Computed values

a photodiode's simulation (drift-diffusion, with HSE06's gap and AMSET on r2SCAN's bands) run on InSiTe3 (space group P-31m, #162) finished: bandwidth (BW) as a photodiode = 3.67 GHz, η × f_3dB = 3.67 GHz, photodiode saturation current density = 300.6 A/cm², photodiode quantum efficiency (QE) at 670 nm = 100 %
a photodiode's simulation (drift-diffusion, with HSE06's gap and AMSET on r2SCAN's bands) run on Zn2HgTe3 (space group Cc, #9) finished: bandwidth (BW) as a photodiode = 9.40 GHz, η × f_3dB = 9.40 GHz, photodiode saturation current density = 970.6 A/cm², photodiode quantum efficiency (QE) at 355 nm = 100 %